{"compound": "Ga2TeS", "space_group": "P63mc", "system": "sheet, 1 layer", "method": "r2SCAN+D3(BJ)", "cleavage energy [J m⁻²]": 0.27}
{"compound": "PtS2Cl2", "space_group": "C2/m", "system": "isolated sheet, 2 layers", "method": "r2SCAN+D3(BJ)", "cleavage energy [J m⁻²]": 0.30}
{"compound": "LiScI4", "space_group": "C2/m", "system": "isolated sheet, 2 layers", "method": "DFT-LDA", "cleavage energy [J m⁻²]": 0.19}
{"compound": "ZrNbTe4", "space_group": "C2/m", "system": "isolated sheet, 1 layer", "method": "r2SCAN+D3(BJ)", "cleavage energy [J m⁻²]": 0.44}
{"compound": "TiCl2", "space_group": "Fmm2", "system": "sheet, 4 layers", "method": "r2SCAN+D3(BJ)", "cleavage energy [J m⁻²]": 0.32}
{"compound": "aluminum monoselenide", "space_group": "P63mc", "system": "isolated sheet, 2 layers", "method": "BLYP+D3(BJ)", "cleavage energy [J m⁻²]": 0.56}
{"compound": "gallium selenide", "space_group": "C2/m", "system": "isolated sheet, 1 layer", "method": "rev-vdW-DF2", "cleavage energy [J m⁻²]": 0.26}
{"compound": "CaS2C2O6F6", "space_group": "R-3", "system": "isolated sheet, 1 layer", "method": "HSE06+D3", "cleavage energy [J m⁻²]": 0.08}